DFT results

monoclinic zirconium cobalt silicide (Zr$_3$CoSi$_3$) [C2/m] by r²SCAN => average Zr Bader charge 1.40 e, average Co Bader charge -0.75 e, average Si Bader charge -1.16 e
triclinic nickel rhodium selenide (Ni$_2$RhSe$_2$) [P$\bar{1}$] by r²SCAN => ⟨V$_{Bader}$⟩(Ni) 11.6 Å3, ⟨V$_{Bader}$⟩(Rh) 15.2 Å3, ⟨V$_{Bader}$⟩(Se) 18.2 Å3
orthorhombic Na$_2$UO$_2$(BO$_3$) [Cmcm] by r2SCAN+U => atomic volume 13 A^3/atom
apatite-type Pb$_5$V$_3$O$_{12}$F by r²SCAN => ΔE$_f$ -2.1 eV/atom
monoclinic Sr$_3$WO$_6$ (tristrontium tungstate) [P2$_1$/c] by r²SCAN => atomic volume 15 A^3/atom
tetragonal thallium beryllium tin sulfide (Tl$_2$BeSnS$_4$) [I$\bar{4}$] by r2SCAN + SOC => bandgap (r2SCAN, SOC included) 1.82 eV
monoclinic calcium ytterbium oxide (Ca$_5$YbO$_6$) [C2/m] by r²SCAN => optical reflectivity R at 450 nm 9 %, optical reflectivity R at 550 nm 9 %, optical reflectivity R at 633 nm 9 %, optical reflectivity R at 650 nm 9 %
monoclinic Cu$_2$MgSiTeSe$_3$ [Cm], at 600 K by r²SCAN => single-grain lattice thermal conductivity κ$_l$ (a axis, 100 nm grain) 1.2 W/(m·K), κ$_L$ ∥ b (within one 100 nm grain) 1.4 W/(m·K), c-axis κ$_{ph}$ within one 100 nm crystallite 1.1 W/(m·K)
tetragonal Mn$_2$Be intermetallic [I4/mcm] by PBEsol+DMFT at 600 K with a fixed double counting => minimum of the magnetic-ion character at the VBM and at the CBM (DMFT, 0 if gapless or if the gap is set by a wide band) 0.00 %
monoclinic CaMn$_3$(P$_2$O$_7$)$_2$ [P2$_1$/c] by r2SCAN+U and HSE06 => high-frequency dielectric constant 2.80, ionic dielectric constant ε$_{ion}$ 6.10, refractive index n 1.67, birefringence magnitude 0.017, reflectance R (hν < E$_g$) 0.064, electronic polarizability 23.4 Å³ per formula unit
monoclinic LiAuF$_4$ (lithium tetrafluoroaurate) [C2/c], gold antisite on the lithium site ($\mathrm{Au_{Li}}$) by r2SCAN with HSE06 band edges (remark: further charges may be stable) => E$_{ZPL}$ (electron capture, initial charge +1) 2.26 eV, lattice reorganization energy λ (e⁻ capture, initial q = +1) 0.73 eV, average vibrational quantum for electron capture by a centre of charge +1 43 meV, classical barrier for electron capture by multiphonon emission at a center of charge +1 0.80 eV, peak photon energy emitted if electron capture by the +1 charge state is radiative 1.53 eV, emission linewidth at 300 K for electron capture by the +1 charge state 0.50 eV
Si$_{0.82}$Al$_{0.18}$O$_x$ glass by HSE06 (remark: a learned potential made the glass) => calculated bandgap with tail states 6.315 eV